CoMnAlO<sub>4</sub> (cobalt manganese aluminum oxide) [P4<sub>1</sub>22, tetragonal]; r²SCAN+U; spacing between the uppermost valence band and the next one of like spin 0.00 eV
intermetallic BaZn<sub>2</sub> [Imma, orthorhombic]; r²SCAN; product of resistivity and electron mean free path along the least favourable axis 26.3 ×10⁻¹⁶ Ω m²
AgCuSc<sub>2</sub>O<sub>4</sub> (silver copper scandium oxide) [P-6m2, hexagonal]; r²SCAN (remark: signs depend on the cell's orientation); second-order nonlinear coefficient d<sub>22</sub> -0.73 pm/V
Ca<sub>2</sub>O<sub>2</sub>Br<sub>2</sub>Cl [Cm, monoclinic]; DFT-LDA; average DOS within approximately ±0.4 eV of the Fermi level 0.343 states/eV per atom; maximum phonon frequency at Γ (simulation cell) 1069 cm⁻¹
melt-quenched amorphous Ga<sub>2</sub>O<sub>3</sub>, Ge<sub>Ga</sub>, ⟨…⟩ over sites; HSE (remark: this method missed its lab check; a learned potential made the glass; only 1 of 6 sites gave a value); ε<sub>vert</sub>(0→-1) − E<sub>VBM</sub> 4.25 eV; vertical (Franck–Condon) 0 → -1 transition level below the CBM -0.58 eV
Ag2Pd(NO2)4 [P21/c]; r²SCAN; energy above the hull (EAH) 71 meV per atom; E<sub>coh</sub> per atom 3.68 eV per atom; ρ<sub>calc</sub> 4.24 g cm⁻³
MgZnSeS [P3m1, trigonal], CB electrons; r²SCAN with spin–orbit coupling; highest power factor normalised by the relaxation time at 300 K 1.9 ×10¹⁰ W/(m K² s); highest power factor normalised by the relaxation time at 600 K 5.1 ×10¹⁰ W/(m K² s); highest power factor normalised by the relaxation time at 900 K 9.1 ×10¹⁰ W/(m K² s)
intermetallic IrAu<sub>2</sub>Zn<sub>5</sub> [I4/mmm, tetragonal]; r²SCAN; formation energy from the elements -0.22 eV per atom